Simulation summary

According to HSE06 + SOC, holes in Ag2TeF6 (#136) has a max. power factor/τ (T = 300 K) of 14 ×10¹⁰ W/(m K² s), a max. power factor/τ (T = 600 K) of 26 ×10¹⁰ W/(m K² s) and a max. power factor/τ (T = 900 K) of 37 ×10¹⁰ W/(m K² s).

According to DFT-r2SCAN, Zr6Zn23B (#225) has a Re ε_r at 633 nm wavelength of 2.9 and a dielectric loss factor ε″ at 633 nm wavelength of 28.

At the DFT-HSE06 level, strontium hexaferrite (SrFe12O19) shows an electronic contribution to the dielectric constant of 5.56, a n of 2.36, a birefringence Δn of 0.141, a sub-bandgap reflectance of 0.163 and an α_el of 50.0 Å³ per formula unit.

According to DFT-r2SCAN, TiRhCuZn (F-43m) has a N(E_F) of 0.82 per eV per atom.

At the r2SCAN shifted to the HSE06 gap level, Ca5CuO6 (#12) shows a long-wavelength limit of the optical refractive index n_∞ of 1.87, an electronic contribution to the dielectric constant of 3.48, a 589 nm refractive index of 1.91, a long-wavelength Δn of 0.038, a birefringence at 589 nm of 0.040 and an Abbe number (ν_d) of 26.

At the DFT-r2SCAN level, the (111) surface of Mg2(BO3)F (Pnma) (ending in half a plane of Mg2B2O6 over F) shows a surface energy of 1.2 J m-2.

At the r2SCAN+U level, HfVO3 (#161) (temperature: 300) (remark: without scattering by spins) shows a phonon thermal conductivity κ_ph in the direction where it is highest, from the Boltzmann equation with r2SCAN+U at 300 K of 21.82 W m⁻¹ K⁻¹, a directionally averaged isotopically pure lattice thermal conductivity κ_lat at 300 K from the Boltzmann transport equation with r²SCAN+U of 19.14 W m⁻¹ K⁻¹, a κ_L along a at 300 K (BTE, r2SCAN+U) of 17.67 W m⁻¹ K⁻¹, a lattice contribution to the thermal conductivity along b at 300 K (Peierls–Boltzmann equation, r2SCAN with a Hubbard U correction) of 17.67 W m⁻¹ K⁻¹ and a c-axis lattice thermal conductivity at 300 K from the Boltzmann transport equation with r2SCAN+U of 21.82 W m⁻¹ K⁻¹.

At the DFT-r2SCAN level, W2ZnO4 (#227) (-2.25% (111) biaxial strain) shows a lowest optical phonon frequency at Γ (imaginary shown as negative) of -415.2 1/cm.

According to r2SCAN+U, CsNpCl6 (R-3m) has a main component V_zz of the EFG tensor at Cs of 0.59 ×10²¹ V/m², a cesium electric field gradient (EFG) asymmetry parameter of 0.96, a Cs quadrupolar coupling constant C_Q (absolute value) of 0.049 MHz, a highest NQR transition frequency for Cs of 0.009 MHz, a main component V_zz of the EFG tensor at Cl of 7.01 ×10²¹ V/m² and a chlorine electric field gradient (EFG) asymmetry parameter of 0.39.

According to vdW-DF-cx, Ba2Zn (#139) has a volume of 40 A^3/atom.

At the DFT-r2SCAN level, Ra2ScReO6 (#225) shows a wavelength of the reflectance dip of 710 nm and a reflectance at the local minimum of the reflection spectrum of 3 %.

According to r2SCAN+rVV10, Li3Mg5PbSb3 (#160) has an electron density-of-states effective mass of 0.65 m_e, a N_c at 300 K of 1.3e+19 cm⁻³, a spacing of the two lowest CBs of 0.41 eV, a m_h of 0.47 m_e, a valence band DOS mass of 1.2 m_e and a valence band effective density of states N_v at 300 K of 3.4e+19 cm⁻³.

At the DFT-r2SCAN level, Ta3Ni4 (#139) shows an elastic shear modulus of 90.2 GPa, a Young's modulus E of 240 GPa, a Poisson's coefficient ν of 0.33, a density of 13.5 g/cm^3, a bulk modulus of 231 GPa and a Ranganathan–Ostoja-Starzewski anisotropy index of 0.63.

At the DFT-r2SCAN level, La2Ru2Si2B (#12) shows a La-5d N(E_F) per eV per La atom of 0.67, a La-4f N(E_F) per eV per La atom of 0.052, a Ru-4d N(E_F) per eV per Ru atom of 0.41, a Si-3p N(E_F) per eV per Si atom of 0.16 and a B-2p N(E_F) per eV per B atom of 0.18.

According to DFT-r2SCAN, NbVAs2 (#62) has a volume of 17 A^3/atom.

According to Boltzmann equation in r2SCAN+rVV10, InGeS3 (#162) (remark: relaxed again to a c axis 14% shorter than its try's) has a fractional contribution of intermode tunnelling to κ_ph at T = 300 K from the phonon Boltzmann equation in r2SCAN of 2.89 % and a mean relative spectral width of the phonon modes at 300 K from Boltzmann transport theory at the r²SCAN level of 2.05 %.